* Cd2 Ge1 P4 Si1 (space group I4̄, tetragonal): HSE06+D3 conventional cell volume 336.6 Å³, number of atoms in the cell 16